We ran RPBE on the (01-12) surface of Pu2Ir3Ga (space group R-3m) (slab: large) and found that its E_ads(H) from RPBE is -0.674 eV. We ran RPBE on the (001) surface of Ac6PdI10 (space group P-1) (remark: relaxed again to a volume 21% larger than its try's) and found that its E_ads(H) from RPBE is -0.26 eV.